rhombohedral Sb2Te3 (space group R-3m) | rev-vdW-DF2 | cell volume V (hexagonal axes, Z = 3): 491.4 Å³ | volume per atom: 32.76 Å³
gallium aluminum arsenide Ga2AlAs3 (space group P-3m1) | LDA | volume of the conventional unit cell (6 atoms): 110.1 Å³
V3Hf4Ga (space group Pmmm) | r2SCAN (remark: doubtful) | volume of the unit cell: 148.5 Å³ | number of atoms in the cell: 8
cotunnite-type TiO2 | r2SCANh | volume of the conventional unit cell (Z = 4): 101.8 Å³
Sc5GeTe4 (space group R-3m) | r2SCAN+rVV10 | cell volume V (hexagonal axes, Z = 3): 733.8 Å³
Fe2(SeO3)3 (space group P6_3/m) | AM05 | unit cell volume (28 atoms): 415.2 Å³
SrAs2O6 (space group P-31m) | LDA | unit-cell volume: 109.9 Å³ | number of formula units Z: 1
NbW2CN2 (space group P3m1) | SevenNet-0 (machine-learned potential) | cell volume V: 64.61 Å³ | number of formula units Z: 1
strontium lanthanum selenide SrLa4Se5 (space group I4/mmm) | r2SCAN | conventional cell volume (20 atoms): 576.1 Å³
Cs2BaPbV2O8 (space group P2_1) | r2SCAN | conventional cell volume (28 atoms): 537.0 Å³
YHg2Al2 intermetallic (space group I4/mmm) | GAM | cell volume V: 218.7 Å³ | number of atoms in the cell: 10
yttrium gold sulfide Y6Au2S (space group P2_1/c) | r2SCAN | cell volume (18 atoms): 490.1 Å³
rubidium magnesium chromium bromide RbMgCrBr6 (space group P312) | HSE06 | unit-cell volume: 306.9 Å³ | number of formula units Z: 1
Ag2AlBO4 (space group I-4) | SevenNet-l3i5 (machine-learned potential) | unit cell volume (Z = 2): 180.1 Å³
RbKGdTaO5 (space group P4/nmm) | r2SCAN | cell volume (Z = 2): 298.4 Å³
montroydite (HgO) | HSE06+D3 | conventional cell volume (8 atoms): 137.8 Å³
PtCuAgZn intermetallic (space group P4mm) | PBEsol | unit cell volume: 55.97 Å³ | number of formula units Z: 1
LaYPt2 intermetallic (space group Amm2) | r2SCAN | unit cell volume: 189.5 Å³ | number of atoms in the cell: 8
Na2PdSe2 (space group Cmc21) | r2SCAN | volume of the unit cell: 449.8 Å³ | number of atoms in the cell: 20 | volume per atom: 22.49 Å³
α-BeCl2 (space group Ibam) | r2SCAN+D3(BJ) | volume of the conventional unit cell: 262.3 Å³ | number of formula units Z: 4
ZrSi2N4 (space group Fd-3m) | SCAN | cell volume: 558.4 Å³ | number of atoms in the cell: 56
Zn2AuCu intermetallic (space group P4/mmm) | r2SCAN+D3(BJ) | unit cell volume: 55.03 Å³ | number of atoms in the cell: 4
francium chromium selenide FrCr3Se3 (space group P6_3/m) | r2SCAN | volume of the unit cell: 377.0 Å³ | number of formula units Z: 2 | volume per atom: 26.93 Å³
Pt2Ni3CoAl6 (space group Amm2) | PET-OMat-S (machine-learned potential) | unit cell volume (24 atoms): 308.7 Å³